AgCaAs (P-62m) / SevenNet-0 (machine-learned potential) / cell volume (9 atoms): 197.5 Å³
cubic CsGeBr3 (Pm-3m) / PBEsol+D3 / volume of the conventional unit cell (5 atoms): 161.2 Å³
WZrSe4 (P2/m) / r2SCAN+rVV10 / unit cell volume (48 atoms): 1143 Å³ / volume per atom: 23.82 Å³
Al3Ga2InAs4Sb2 (Cm) / GGA-PBEsol / conventional cell volume: 613.6 Å³ / number of atoms in the cell: 24 / volume per atom: 25.57 Å³
Al2Zn5Ag4 (P2/m) / r2SCAN meta-GGA / unit cell volume: 179.9 Å³ / number of formula units Z: 1
Hg2CuY2Na2 (I4/mmm) / r2SCAN+rVV10 / unit cell volume: 347.6 Å³ / number of atoms in the cell: 14
AgAu5 (P-62m) / EAM (force field) / unit cell volume (6 atoms): 101.6 Å³
Rb4ZnO3 (P-1) / r2SCAN+rVV10 / unit cell volume: 697.9 Å³ / number of atoms in the cell: 32
NiMn3Mo2 (P63/mmc) / r2SCAN meta-GGA / unit cell volume (12 atoms): 159.4 Å³ / volume per atom: 13.28 Å³
Al3InN2P2 (Pm) / GGA-PBE / cell volume: 133.0 Å³ / number of formula units Z: 1 / volume per atom: 16.63 Å³
GeC7 (Cm) / GFN1-xTB (tight binding) / unit cell volume (Z = 2): 114.7 Å³ / volume per atom: 7.167 Å³
AgRhBa2 (P21/m) / r2SCAN meta-GGA / unit cell volume (8 atoms): 252.0 Å³
AlB15Se16 (Cm) / r2SCAN+D4 / conventional cell volume: 1077 Å³ / number of formula units Z: 2 / volume per atom: 16.83 Å³
GeSi2N4 (Pm) / GFN1-xTB (tight binding) / volume of the unit cell: 165.4 Å³ / number of atoms in the cell: 14 / volume per atom: 11.82 Å³
MnP-type WP / PET-OMat-S (machine-learned potential) / unit cell volume: 117.3 Å³ / number of atoms in the cell: 8 / volume per atom: 14.66 Å³
Al2AsP (P-4m2) / r2SCAN meta-GGA / unit cell volume: 86.93 Å³ / number of formula units Z: 1